DFT results

| Crystal | Space group | Theory | Result |
|---|---|---|---|
| tetragonal La2Rh4NiPdB2 | I4/mmm, tetragonal | MACE-MPA-0 (machine-learned potential) | unit cell volume (Z = 2) 311.6 Å³ |
| alpha-RbN3 | I4/mcm | DFT (LDA) | unit-cell volume (Z = 4) 269.0 Å³ |
| ZnCd4S2Te3 | R3m | DFT (LDA) | conventional cell volume (hexagonal axes, 30 atoms) 853.4 Å³ |
| cubic BaSr3Te4 | Pm-3m, cubic | r2SCAN+rVV10 | unit cell volume 309.7 Å³; number of atoms in the cell 8 |